First-principles data

## Mn8N [Fm-3m], C substituting for N, 1 in 4
DFT-HSE06 results
net spin magnetisation per cell: 121.5 μ_B
maximum local spin moment: 4.071 μ_B

## Gd2O3 [Ia-3], In substituting for Gd (site 1 of 2), 1 in 16
DFT-PBEsol results
net spin magnetisation per cell: 105 μ_B
maximum local spin moment: 6.852 μ_B

## ordered CoGe0.375Si0.625 [R3], neutral Co_Ge, 64-site supercell
DFT-r2SCAN results
remark: doubtful: the moment doesn't fit the electron count, so bands are partly filled on this k-mesh
net spin magnetisation per cell: 5.5 μ_B
maximum local spin moment: 1.951 μ_B

## La2Ni2O5 [C2/c], In_Ni (6-fold site), 1/8 substitution
DFT-r2SCAN results
net spin magnetisation per cell: 5 μ_B
maximum local spin moment: 1.558 μ_B

## Zn2NBr [Pna21], C_N, 1/8 substitution
r²SCAN+D4 results
net spin magnetisation per cell: 1 μ_B
maximum local spin moment: 0.453 μ_B

## Rb2ZrCl4Br2 [C2/m], Y_Zr, 1/4 substitution
DFT-PBEsol results
remark: doubtful
net spin magnetisation per cell: 0.351 μ_B
maximum local spin moment: 0.048 μ_B

## TlAu3O6 [C2/m], Mn substituting for Au (site 2 of 2), 1 in 9
AK13 results
net spin magnetisation per cell: 4.001 μ_B
maximum local spin moment: 3.778 μ_B

## CdZn7O8 [P3m1], neutral Zn vacancy (site 3 of 7), 48-atom cell
DFT (LDA) results
remark: doubtful: the moment doesn't fit the electron count, so bands are partly filled on this k-mesh
net spin magnetisation per cell: 1.353 μ_B
maximum local spin moment: 0.348 μ_B

## scheelite-type BaWO4 [I41/a], Ru substituting for W, 25% Ru
AM05 results
net spin magnetisation per cell: 2 μ_B
maximum local spin moment: 1.038 μ_B

## Ba3SrNb2O9 [P-3m1], Na substituting for Ba (12-fold site), 1 in 9
WC results
net spin magnetisation per cell: 1 μ_B
maximum local spin moment: 0.134 μ_B

## orthorhombic magnesium metasilicate perovskite, As_O (4-fold site), 1/24 substitution
MN15-L results
net spin magnetisation per cell: 1 μ_B
maximum local spin moment: 0.423 μ_B

## Zr3Ni4Sb2As2 [Fmm2], neutral V_As, 33-site supercell
DFT-PBEsol results
remark: doubtful
net spin magnetisation per cell: 0.362 μ_B
maximum local spin moment: 0.034 μ_B

## WMoS2Se2 [P3m1], Sb_Se (next to 3 Mo), 1/8 substitution
OFR2 results
remark: doubtful: the moment doesn't fit the electron count, so bands are partly filled on this k-mesh
net spin magnetisation per cell: 0.813 μ_B
maximum local spin moment: 0.099 μ_B

## Sr2SeBr2, Te substituting for Br in a sheet, 1 in 14
r²SCAN+D3(BJ) results
net spin magnetisation per cell: 1 μ_B
maximum local spin moment: 0.658 μ_B

## MgCd2S2Se [Imm2], Sb_Se, 1/5 substitution
DFT-PBEsol results
net spin magnetisation per cell: 1 μ_B
maximum local spin moment: 0.272 μ_B

## VNCl4 [P-1], C_N, 1/6 substitution
rVV10 results
net spin magnetisation per cell: 1 μ_B

## chalcopyrite copper aluminum ditelluride, Ti_Al, 1/8 substitution
DFT-r2SCAN results
net spin magnetisation per cell: 1.002 μ_B
maximum local spin moment: 0.939 μ_B

## nickel orthovanadate [Cmce], Pt_Ni (site 2 of 2), 1/6 substitution
DFT-r2SCAN results
net spin magnetisation per cell: 10 μ_B
maximum local spin moment: 1.642 μ_B

## iron trigallide [P42/mnm], Li_Fe, 1/8 substitution
DFT-r2SCAN results
remark: doubtful
net spin magnetisation per cell: 1 μ_B
maximum local spin moment: 0.989 μ_B

## PNO [Cc], F substituting for O, 1 in 12
DFT-PBEsol results
net spin magnetisation per cell: 1 μ_B
maximum local spin moment: 0.155 μ_B

## Li3TaSSe3 [R3m], neutral F interstitial, 32-atom cell
DFT-r2SCAN results
net spin magnetisation per cell: 1 μ_B
maximum local spin moment: 0.234 μ_B

## La3SeO3 [R-3], neutral La_i, 28-site supercell
SCAN0 results
remark: doubtful
net spin magnetisation per cell: 0.500 μ_B
maximum local spin moment: 0.216 μ_B

## tetragonal perovskite strontium hafnate, Y_Hf, 1/6 substitution
DFT-HSE06 results
net spin magnetisation per cell: 1 μ_B

## HfSnGe2O8 [C2/m], N substituting for O (next to 1 Ge, 1 Hf and 1 Sn), 1 in 24
DFT-r2SCAN results
net spin magnetisation per cell: 1 μ_B
maximum local spin moment: 0.676 μ_B

## scheelite-type CaMoO4 [I41/a], Al substituting for Mo, 12.5% Al
EV93 results
net spin magnetisation per cell: 2.973 μ_B
maximum local spin moment: 0.543 μ_B

## Bi3InO6 [R-3], Zn_In (site 2 of 2), 1/4 substitution
DFT-PBEsol results
net spin magnetisation per cell: 0.976 μ_B
maximum local spin moment: 0.054 μ_B

## VSnS2Se2 [Pm], P_Se (site 1 of 4), 12.5% P-doped
HSE03 results
net spin magnetisation per cell: 3.418 μ_B
maximum local spin moment: 1.421 μ_B

## In5Ga3Te4Se4 [Cm], neutral V_In (site 5 of 5), 48-site supercell
HISS results
remark: doubtful
net spin magnetisation per cell: 1 μ_B

## MgZn4S4Te [R3m], As substituting for S (site 3 of 4), 1 in 16
DFT-PBEsol results
remark: doubtful
net spin magnetisation per cell: 0.344 μ_B
maximum local spin moment: 0.034 μ_B

## europium hydride bromide [P4/nmm], Na_Eu, 25% Na-doped
DFT-PBEsol results
net spin magnetisation per cell: 20 μ_B
maximum local spin moment: 6.507 μ_B

## Cs4RhO4 [C2/m], P substituting for O, 1 in 16
DFT-PBEsol results
net spin magnetisation per cell: 9 μ_B
maximum local spin moment: 1.344 μ_B

## CoC4N2H4Cl2, P_C in a sheet, 1/8 substitution
DFT-r2SCAN results
remark: doubtful: the run may have ended in a false, metastable or unconverged electronic or spin state
net spin magnetisation per cell: 3 μ_B
maximum local spin moment: 1.112 μ_B